Calculations on O₂Si (#1) (uniaxial strain ε = +1% along [100]) with DFT-HSE06 yield a longest distance from Si to its first shell of neighbours of 1.635 Å and a mean transverse strain of -0.206 %.